Y2Pd6B (P4/mmm) by DFT (r2SCAN) => cell volume V 147.0 Å³, number of formula units Z 1
In6Se7 (P21/m) by PET-MAD-S 1.6 (machine-learned potential) => unit cell volume 682.9 Å³, number of formula units Z 2
Ag2ZnNiF6 (P-1) by r2SCAN+U => cell volume (Z = 1) 122.6 Å³
Si2HCl5 (P21/c) by r2SCAN+D3(BJ)-ATM => unit cell volume (Z = 4) 845.3 Å³
Sc2HfAlC (P4/mmm) by r2SCAN+SOC => volume of the unit cell 89.30 Å³, number of atoms in the cell 5
Tl2BrI (P4/mmm) by DFT (PBE) => unit cell volume 145.1 Å³, number of formula units Z 1
HfZr2Co (Cmc21) by hybrid DFT (HSE06) => unit cell volume 315.6 Å³, number of formula units Z 4
rutile lead dioxide by DFT-LDA => unit-cell volume 82.32 Å³, number of formula units Z 2, volume per atom 13.72 Å³
LaNiGe (I41md) by DFT (r2SCAN) => unit cell volume (12 atoms) 253.4 Å³
GeGaSbSe4 (I-4m2) by PET-OMat-S (machine-learned potential) => unit cell volume 353.7 Å³, number of atoms in the cell 14
HgN2 (C2/m) by DFT (r2SCAN) => unit cell volume (Z = 2) 158.0 Å³
MnCoAl5 (Cmcm) by DFT (PBEsol) => unit cell volume (Z = 8) 768.9 Å³, volume per atom 13.73 Å³